Simulation summary

[HSE06] zinc hexafluorotitanate in No. 148: volume of the conventional unit cell (hexagonal axes, 24 atoms) = 345.5 Å³
[PBE] titanium monoxide in No. 189: volume of the conventional unit cell (6 atoms) = 62.86 Å³, volume per atom = 10.48 Å³